Calculated properties

r²SCAN gives KFe12As6 (P-31m) a maximum atomic magnetic moment μ<sub>max</sub> of 2.67 μB, a magnetization of 1.21 T, an absolute spin polarisation at the Fermi level of 20 % and an E(lowest non-FM order) − E(FM) of 23 meV per magnetic atom.
r2SCAN+rVV10 gives amorphous Al47Si35Ba18 oxide (remark: a learned potential made the glass) a specific heat capacity in the harmonic approximation at 100 K of 0.228 J g⁻¹ K⁻¹, a specific heat capacity in the harmonic approximation at 150 K of 0.341 J g⁻¹ K⁻¹, a specific heat capacity in the harmonic approximation at 200 K of 0.436 J g⁻¹ K⁻¹, a specific heat capacity in the harmonic approximation at 250 K of 0.514 J g⁻¹ K⁻¹, a specific heat capacity in the harmonic approximation at 300 K of 0.578 J g⁻¹ K⁻¹ and a specific heat capacity in the harmonic approximation at 400 K of 0.671 J g⁻¹ K⁻¹.
r²SCAN predicts that Ag<sub>5</sub>F (Cmmm) has a n(Ag 4d) per atom summed over filled states of 9.9, a centroid of the occupied Ag 4d PDOS (E<sub>F</sub> = 0) of -4.32 eV, a n(F 2p) per atom summed over filled states of 5.7 and a centroid of the occupied F 2p PDOS (E<sub>F</sub> = 0) of -5.00 eV.
r²SCAN predicts that a-Si<sub>0.72</sub>Ti<sub>0.16</sub>Al<sub>0.12</sub>O<sub>1.94</sub> (remark: a learned potential made the glass) has a static relative permittivity ε<sub>r</sub> of 5.402.